Within r2SCAN+rVV10, IrO$_2$(100)/CaMg$_2$N$_2$(0001) is found to have a shortest film–substrate distance of 1.87 angstrom and an interfacial dipole shift of 4.14 eV.

TiSe$_2$(0001)/Cs$_2$TeCl$_6$(111) was studied in r2SCAN+rVV10, where its shortest film–substrate distance equals 3.49 angstrom and its interfacial dipole shift equals 0.192 eV.

Within r2SCAN+rVV10, P213 CoSi(111) on Pn-3m Cu2O(111) is found to have a shortest film–substrate distance of 1.66 angstrom and an interfacial dipole shift of 0.51 eV.

Within r2SCAN+rVV10, NbPd$_3$(001)/InAs(100) is found to have a shortest film–substrate distance of 2.55 angstrom and an interfacial dipole shift of 0.125 eV.

SiC$_2$N$_4$(100)/BaHfN$_2$(001) was studied in r2SCAN+rVV10, where its shortest film–substrate distance equals 2.84 angstrom.

Within r2SCAN+rVV10, YbPd(111)/Ge$_2$Sb$_2$Te$_5$(0001) is found to have a shortest film–substrate distance of 2.64 angstrom and an interfacial dipole shift of -1.75 eV.

Within r2SCAN+rVV10, Cd(10$\bar{1}$0)/BeTe(110) is found to have a shortest film–substrate distance of 2.68 angstrom and an interfacial dipole shift of -0.207 eV.

Within r2SCAN+rVV10, TiSi$_2$(010) (Cmcm)/ZnP$_2$(001) is found to have a shortest film–substrate distance of 2.56 angstrom and an interfacial dipole shift of -0.47 eV.

Fm-3m Yb(110) on Fd-3m La2Hf2O7(110) was studied in r2SCAN+rVV10, where its shortest film–substrate distance equals 2.16 angstrom and its interfacial dipole shift equals 0.76 eV.

Fm-3m HfN(100) on P-62m SrAs(10-10) was studied in r2SCAN+rVV10, where its shortest film–substrate distance equals 2.75 angstrom and its interfacial dipole shift equals -0.43 eV.

cubic TaN(100)/CaTiO$_3$(001) was studied in r2SCAN+rVV10, where its shortest film–substrate distance equals 2.00 angstrom and its interfacial dipole shift equals -0.459 eV.

Si(111)/MoSe$_2$(0001) was studied in r2SCAN+rVV10, where its shortest film–substrate distance equals 2.58 angstrom.